Computed values

compound, symmetry, method, result
RuRh2Pt6, No. 12, PBEsol, volume of the unit cell (18 atoms) 261.5 Å³
Ba3Bi2O6, No. 139, PBEsol, unit cell volume 419.7 Å³; number of formula units Z 2
Li6NBr3, No. 164, TPSS, unit-cell volume (Z = 1) 164.0 Å³; volume per atom 16.40 Å³
Sr3Hf2SnO9, P4/mmm, TPSS, unit cell volume (Z = 1) 209.2 Å³
Mg2Zn3CdO6, No. 8, SevenNet-l3i5 (machine-learned potential), volume of the unit cell (Z = 2) 313.2 Å³
Ga4AlP2As3, No. 160, GFN1-xTB (tight binding), unit-cell volume (hexagonal axes) 691.7 Å³; number of formula units Z 3
MgHgSi2P4, No. 82, r2SCANh, volume of the conventional unit cell 333.6 Å³; number of formula units Z 2; volume per atom 20.85 Å³
Li3Ag3SbAs, No. 156, MACE-MPA-0 (machine-learned potential), unit cell volume 153.4 Å³; number of atoms in the cell 8; volume per atom 19.17 Å³
Rb2TlAlCl6, P4/mmm, PET-OMat-S (machine-learned potential), cell volume (Z = 1) 327.5 Å³; volume per atom 32.75 Å³
NaLiNb2Te4, No. 164, r²SCAN, volume of the unit cell 193.8 Å³; number of formula units Z 1; volume per atom 24.22 Å³
TaW3Se8, No. 25, rev-vdW-DF2, volume of the unit cell 250.8 Å³; number of formula units Z 1
Sr2TeS, P4/mmm, r2SCAN+rVV10, volume of the conventional unit cell 129.8 Å³; number of formula units Z 1
NbZrO4, P-4m2, PBEsol, conventional cell volume 64.07 Å³; number of atoms in the cell 6; volume per atom 10.68 Å³
W5TaAl2, P-4m2, EAM (force field), volume of the conventional unit cell 136.3 Å³; number of atoms in the cell 8
ScClF2, P4/mmm, r²SCAN, unit-cell volume (4 atoms) 80.48 Å³
YAgAu2, No. 123, PET-OMAD-S (machine-learned potential), conventional cell volume 78.46 Å³; number of atoms in the cell 4